a rhombohedral Sr6Ga5N(10-14) slab (space group R-3c, rhombohedral) was studied in r2SCAN (remark: on (10−14), with the saddle 0.20 eV below the gas), where its dissociative adsorption barrier of gas-phase NH3 (r2SCAN) equals 0.00 eV. The (0001) surface of Li3Mg22TiGe13 (space group R3) was studied in r2SCAN (remark: on the Mg12Ti side of (0001), with the saddle 0.64 eV below the gas), where its dissociative adsorption barrier of gas-phase NH3 (r2SCAN) equals 0.00 eV. an orthorhombic Pr4Ni3Zn(001) slab (space group Pmm2, orthorhombic) was studied in r2SCAN (remark: on the first side of (001), with the saddle 0.04 eV below the gas), where its dissociative adsorption barrier of gas-phase NH3 (r2SCAN) equals 0.00 eV.